Computed values

## BiSb₄S₈ (space group F4̄3m), 121Sb Mössbauer spectrum
r2SCAN+rVV10 results
antimony isomer shift referenced to InSb: -7.60 mm/s
signed quadrupole coupling constant (QCC) of Sb: 1.69 mm/s
antimony electric field gradient (Vzz): -3.84 ×10²¹ V/m²
asymmetry parameter η of the Sb EFG tensor: 0.00

## La3CSb (space group Pm-3m), 121Sb Mössbauer spectrum
r2SCAN+rVV10 results
antimony isomer shift referenced to InSb: 1.48 mm/s
signed quadrupole coupling constant (QCC) of Sb: 0.00 mm/s

## CsLi2Sb (space group Pmmn), 121Sb Mössbauer spectrum
r2SCAN+rVV10 results
antimony isomer shift referenced to InSb: 1.68 mm/s
signed quadrupole coupling constant (QCC) of Sb: -2.66 mm/s
antimony electric field gradient (Vzz): 6.07 ×10²¹ V/m²
asymmetry parameter η of the Sb EFG tensor: 0.49

## wurtzite AlSb (space group P6₃mc), 121Sb Mössbauer spectrum
r2SCAN+rVV10 results
antimony isomer shift referenced to InSb: 1.49 mm/s
signed quadrupole coupling constant (QCC) of Sb: -0.64 mm/s
antimony electric field gradient (Vzz): 1.47 ×10²¹ V/m²
asymmetry parameter η of the Sb EFG tensor: 0.00

## tantalum indium antimonide Ta₆InSb (space group Pm3̄), 121Sb Mössbauer spectrum
r2SCAN results
antimony isomer shift referenced to InSb: 3.62 mm/s
signed quadrupole coupling constant (QCC) of Sb: 0.00 mm/s

## Nb5Al2Sb (space group I4/mcm), 121Sb Mössbauer spectrum
r2SCAN results
antimony isomer shift referenced to InSb: 2.72 mm/s
signed quadrupole coupling constant (QCC) of Sb: -3.32 mm/s
antimony electric field gradient (Vzz): 7.57 ×10²¹ V/m²
asymmetry parameter η of the Sb EFG tensor: 0.00

## palladium aluminum antimonide Pd₈AlSb₂ (space group Immm), 121Sb Mössbauer spectrum
r2SCAN results
antimony isomer shift referenced to InSb: 1.78 mm/s
signed quadrupole coupling constant (QCC) of Sb: 1.55 mm/s
antimony electric field gradient (Vzz): -3.54 ×10²¹ V/m²
asymmetry parameter η of the Sb EFG tensor: 0.40

## Pd6Sb2P (space group P-62m), 121Sb Mössbauer spectrum
r2SCAN results
antimony isomer shift referenced to InSb: 0.45 mm/s
signed quadrupole coupling constant (QCC) of Sb: -4.12 mm/s
antimony electric field gradient (Vzz): 9.40 ×10²¹ V/m²
asymmetry parameter η of the Sb EFG tensor: 0.00